Calculated properties

Rb$_{3}$ZnCl$_{6}$ (Cmc2$_{1}$) by r2SCAN+rVV10 => density of electronic states at ε$_{F}$ 0.056 per eV per atom
Ni$_{2}$IrZn$_{4}$ (I4/mmm) by r²SCAN => density of electronic states at ε$_{F}$ 0.34 per eV per atom